DFT results

## Ni3S2(10-11) [R32] on La2Si2O7(001) [P21/c]
r2SCAN+rVV10 with HSE06 band edges results
remark: this method failed a lab check: a barrier's change between two metals on one substrate
n-type SBH: 3.79 eV
p-type SBH: 3.15 eV